Simulation summary

Task: estimate the DFT-r2SCAN result for the H/Ge5Si1/H stack (1% compressive strain, 5E12 holes/cm²).
Answer: Stark shift of the band gap -22 meV, gate electrode voltage -0.0998 V and capacitance-equivalent thickness t_CET 1.89 nm

Task: estimate the VASP (PBE, rigid bands) result for the CH3–Ge4Si2–Br slab with +2% strain and electron doping of 2.0×10¹³ cm⁻².
Answer: Stark shift of the band gap 82 meV and capacitance-equivalent thickness t_CET 1.75 nm